First-principles data

Br8K3Na3Sn (R-3m, no. 166)
functional: r²SCAN+rVV10
electron density-of-states effective mass: 0.91 mₑ
conduction band effective density of states N_c at 300 K: 2.2e+19 per cm³
energy separation to the next conduction band: 0.56 eV
hole mass: 2.6 mₑ
hole DOS effective mass: 8.0 mₑ
effective density of states in the valence band at 300 K: 5.7e+20 per cm³

Ba7Ir6O19 (C2/m, no. 12)
functional: DFT-r2SCAN
electron density-of-states effective mass: 5.6 mₑ
conduction band effective density of states N_c at 300 K: 3.3e+20 per cm³
separation between the lowest conduction band and the next one of the same spin: 0.16 eV
hole mass: 4.5 mₑ
hole DOS effective mass: 5.8 mₑ
effective density of states in the valence band at 300 K: 3.5e+20 per cm³

BiNiO8V2 (P-3m1, no. 164)
functional: r²SCAN+U
electron density-of-states effective mass: 4.1 mₑ
conduction band effective density of states N_c at 300 K: 2.1e+20 per cm³
separation between the lowest conduction band and the next one of the same spin: 2.57 eV
separation between the spin-up and spin-down conduction band minima: 2.68 eV
hole mass: 4.4 mₑ
hole DOS effective mass: 5.1 mₑ

CeCsSe2 (P6_3/mmc, no. 194)
functional: r²SCAN+rVV10
electron density-of-states effective mass: 11 mₑ
conduction band effective density of states N_c at 300 K: 9e+20 per cm³
separation between the lowest conduction band and the next one of the same spin: 0.00 eV
hole DOS effective mass: 26 mₑ
effective density of states in the valence band at 300 K: 3.3e+21 per cm³
E(VB) − E(VB−1) in the spin channel of the valence-band maximum: 0.00 eV

CrO6PuZn (P-31c, no. 163)
functional: DFT-r2SCAN
electron density-of-states effective mass: 14 mₑ
conduction band effective density of states N_c at 300 K: 1.3e+21 per cm³
separation between the lowest conduction band and the next one of the same spin: 0.00 eV
separation between the spin-up and spin-down conduction band minima: 0.38 eV
hole mass: 3.7 mₑ
hole DOS effective mass: 6.1 mₑ

AgCrS4Zr (P2/m, no. 10)
functional: DFT-r2SCAN
electron density-of-states effective mass: 1.4 mₑ
conduction band effective density of states N_c at 300 K: 4e+19 per cm³
separation between the lowest conduction band and the next one of the same spin: 0.07 eV
hole mass: 0.51 mₑ
hole DOS effective mass: 0.87 mₑ
effective density of states in the valence band at 300 K: 2e+19 per cm³

Cl6Li2Re (R-3, no. 148)
functional: r²SCAN+rVV10
electron density-of-states effective mass: 7.7 mₑ
conduction band effective density of states N_c at 300 K: 5.4e+20 per cm³
separation between the lowest conduction band and the next one of the same spin: 0.02 eV
hole mass: 4.2 mₑ
hole DOS effective mass: 4.6 mₑ
effective density of states in the valence band at 300 K: 2.5e+20 per cm³

CSi7 (P-43m, no. 215)
functional: HSE06+SOC
electron density-of-states effective mass: 0.22 mₑ
conduction band effective density of states N_c at 300 K: 2.6e+18 per cm³
hole mass: 0.38 mₑ
hole DOS effective mass: 0.69 mₑ
effective density of states in the valence band at 300 K: 1.4e+19 per cm³

Cs2RhS4V (Fddd, no. 70)
functional: r²SCAN+rVV10
electron density-of-states effective mass: 18 mₑ
conduction band effective density of states N_c at 300 K: 2e+21 per cm³
separation between the lowest conduction band and the next one of the same spin: 0.00 eV
hole mass: 2.0 mₑ
hole DOS effective mass: 2.8 mₑ
effective density of states in the valence band at 300 K: 1.2e+20 per cm³

C12H16CdK2N12O16 (C2/m)
functional: r²SCAN+rVV10
electron density-of-states effective mass: 4.9 mₑ
conduction band effective density of states N_c at 300 K: 2.7e+20 per cm³
energy separation to the next conduction band: 0.02 eV
hole mass: 19 mₑ
hole DOS effective mass: 15 mₑ
effective density of states in the valence band at 300 K: 1.5e+21 per cm³

GdY2SbO7 (Cmcm)
functional: DFT-r2SCAN
electron density-of-states effective mass: 0.60 mₑ
conduction band effective density of states N_c at 300 K: 1.2e+19 per cm³
separation between the lowest conduction band and the next one of the same spin: 0.61 eV
hole mass: 1.7 mₑ
hole DOS effective mass: 2.0 mₑ
effective density of states in the valence band at 300 K: 6.9e+19 per cm³

Al2SeTe3Zn (P1, no. 1)
functional: r²SCAN+rVV10
electron density-of-states effective mass: 0.25 mₑ
conduction band effective density of states N_c at 300 K: 3.1e+18 per cm³
energy separation to the next conduction band: 0.99 eV
hole mass: 0.64 mₑ
hole DOS effective mass: 1.9 mₑ
effective density of states in the valence band at 300 K: 6.8e+19 per cm³

CoMnSiTi (F-43m, no. 216)
functional: DFT-r2SCAN
electron density-of-states effective mass: 4.9 mₑ
conduction band effective density of states N_c at 300 K: 2.8e+20 per cm³
energy separation to the next conduction band: 0.00 eV
hole mass: 0.73 mₑ
hole DOS effective mass: 1.4 mₑ
effective density of states in the valence band at 300 K: 4.1e+19 per cm³

BiErO9W2 (Pnma, no. 62)
functional: DFT-r2SCAN
electron density-of-states effective mass: 1.9 mₑ
conduction band effective density of states N_c at 300 K: 6.8e+19 per cm³
energy separation to the next conduction band: 0.00 eV
hole mass: 4.2 mₑ
hole DOS effective mass: 6.7 mₑ
effective density of states in the valence band at 300 K: 4.4e+20 per cm³

O12Sr4Ti3V (I4/mmm, no. 139)
functional: r²SCAN+U
electron density-of-states effective mass: 1.7 mₑ
conduction band effective density of states N_c at 300 K: 5.5e+19 per cm³
separation between the lowest conduction band and the next one of the same spin: 0.00 eV
hole mass: 6.3 mₑ
hole DOS effective mass: 11 mₑ
effective density of states in the valence band at 300 K: 8.8e+20 per cm³

CrCs2F5ORb (Fmm2, no. 42)
functional: r²SCAN+U
electron density-of-states effective mass: 3.6 mₑ
conduction band effective density of states N_c at 300 K: 1.7e+20 per cm³
separation between the lowest conduction band and the next one of the same spin: 1.83 eV
separation between the spin-up and spin-down conduction band minima: 1.71 eV
hole mass: 9.0 mₑ
hole DOS effective mass: 6.9 mₑ

NaLi2RuH5 (Immm)
functional: DFT-r2SCAN
electron density-of-states effective mass: 3.4 mₑ
conduction band effective density of states N_c at 300 K: 1.6e+20 per cm³
energy separation to the next conduction band: 2.63 eV
hole mass: 3.3 mₑ
hole DOS effective mass: 15 mₑ
effective density of states in the valence band at 300 K: 1.4e+21 per cm³

INiO6Ra (P312, no. 149)
functional: DFT-r2SCAN
electron density-of-states effective mass: 2.4 mₑ
conduction band effective density of states N_c at 300 K: 9.3e+19 per cm³
separation between the lowest conduction band and the next one of the same spin: 2.26 eV
separation between the spin-up and spin-down conduction band minima: 1.01 eV
hole mass: 5.6 mₑ
hole DOS effective mass: 3.7 mₑ

F4H2Ra (Fddd, no. 70)
functional: DFT-r2SCAN
electron density-of-states effective mass: 0.52 mₑ
conduction band effective density of states N_c at 300 K: 9.4e+18 per cm³
energy separation to the next conduction band: 1.83 eV
hole mass: 10 mₑ
hole DOS effective mass: 15 mₑ
effective density of states in the valence band at 300 K: 1.4e+21 per cm³

Er2Mo3O10(SeO3)2·H2O (P2_1/m, no. 11)
functional: DFT-r2SCAN
electron density-of-states effective mass: 6.6 mₑ
conduction band effective density of states N_c at 300 K: 4.2e+20 per cm³
energy separation to the next conduction band: 0.00 eV
hole mass: 4.7 mₑ
hole DOS effective mass: 4.1 mₑ
effective density of states in the valence band at 300 K: 2.1e+20 per cm³

CeCoO4Rb (P2_1/m, no. 11)
functional: r²SCAN+U
electron density-of-states effective mass: 28 mₑ
conduction band effective density of states N_c at 300 K: 3.8e+21 per cm³
separation between the lowest conduction band and the next one of the same spin: 0.02 eV
hole mass: 12 mₑ
hole DOS effective mass: 12 mₑ
effective density of states in the valence band at 300 K: 1.1e+21 per cm³

Cd(OH)Cl (P63mc)
functional: r²SCAN+rVV10
electron density-of-states effective mass: 0.32 mₑ
conduction band effective density of states N_c at 300 K: 4.6e+18 per cm³
energy separation to the next conduction band: 1.97 eV
hole mass: 2.2 mₑ
hole DOS effective mass: 8.5 mₑ
effective density of states in the valence band at 300 K: 6.3e+20 per cm³

ReOF4 (C2/c)
functional: r²SCAN+rVV10
electron density-of-states effective mass: 12 mₑ
conduction band effective density of states N_c at 300 K: 1.1e+21 per cm³
separation between the lowest conduction band and the next one of the same spin: 0.00 eV
hole DOS effective mass: 24 mₑ
effective density of states in the valence band at 300 K: 2.9e+21 per cm³
E(VB) − E(VB−1) in the spin channel of the valence-band maximum: 0.01 eV

AmBr6Li2 (P-31m, no. 162)
functional: r²SCAN+rVV10
electron density-of-states effective mass: 8.7 mₑ
conduction band effective density of states N_c at 300 K: 6.4e+20 per cm³
separation between the lowest conduction band and the next one of the same spin: 0.00 eV
hole mass: 2.0 mₑ
hole DOS effective mass: 3.7 mₑ
effective density of states in the valence band at 300 K: 1.8e+20 per cm³

C13H10BrN3 (P2_1, no. 4)
functional: r²SCAN+rVV10
electron density-of-states effective mass: 9.3 mₑ
conduction band effective density of states N_c at 300 K: 7.1e+20 per cm³
energy separation to the next conduction band: 0.00 eV
hole mass: 3.9 mₑ
hole DOS effective mass: 4.5 mₑ
effective density of states in the valence band at 300 K: 2.4e+20 per cm³

Np2Rb2Se6Sn (C2/m, no. 12)
functional: r²SCAN+rVV10
electron density-of-states effective mass: 16 mₑ
conduction band effective density of states N_c at 300 K: 1.5e+21 per cm³
separation between the lowest conduction band and the next one of the same spin: 0.04 eV
hole mass: 6.4 mₑ
hole DOS effective mass: 8.0 mₑ
effective density of states in the valence band at 300 K: 5.7e+20 per cm³

cubic titanium disulfide
functional: HSE06+SOC
electron density-of-states effective mass: 0.43 mₑ
conduction band effective density of states N_c at 300 K: 7e+18 per cm³
hole mass: 0.42 mₑ
hole DOS effective mass: 0.54 mₑ
effective density of states in the valence band at 300 K: 1e+19 per cm³

Ba2MgO3 (C2/c, no. 15)
functional: DFT-r2SCAN
electron density-of-states effective mass: 2.5 mₑ
conduction band effective density of states N_c at 300 K: 1e+20 per cm³
energy separation to the next conduction band: 0.00 eV
hole mass: 3.6 mₑ
hole DOS effective mass: 5.6 mₑ
effective density of states in the valence band at 300 K: 3.3e+20 per cm³

AcPaSb4Sr2 (P2/m, no. 10)
functional: r²SCAN+rVV10
electron density-of-states effective mass: 1.2 mₑ
conduction band effective density of states N_c at 300 K: 3.3e+19 per cm³
energy separation to the next conduction band: 0.03 eV
hole mass: 0.42 mₑ
hole DOS effective mass: 0.52 mₑ
effective density of states in the valence band at 300 K: 9.5e+18 per cm³

Sr2YBiO6 (Fm-3m)
functional: DFT-r2SCAN
electron density-of-states effective mass: 0.60 mₑ
conduction band effective density of states N_c at 300 K: 1.2e+19 per cm³
energy separation to the next conduction band: 2.41 eV
hole mass: 2.1 mₑ
hole DOS effective mass: 6.4 mₑ
effective density of states in the valence band at 300 K: 4.1e+20 per cm³

Ba2Ca2F2OSe2 (I4/mmm, no. 139)
functional: DFT-r2SCAN
electron density-of-states effective mass: 0.67 mₑ
conduction band effective density of states N_c at 300 K: 1.4e+19 per cm³
energy separation to the next conduction band: 0.22 eV
hole mass: 3.3 mₑ
hole DOS effective mass: 8.1 mₑ
effective density of states in the valence band at 300 K: 5.7e+20 per cm³

TiO(SO4)·H2O (P2_12_12_1, no. 19)
functional: DFT-r2SCAN
electron density-of-states effective mass: 8.3 mₑ
conduction band effective density of states N_c at 300 K: 6e+20 per cm³
energy separation to the next conduction band: 0.00 eV
hole mass: 2.2 mₑ
hole DOS effective mass: 6.4 mₑ
effective density of states in the valence band at 300 K: 4e+20 per cm³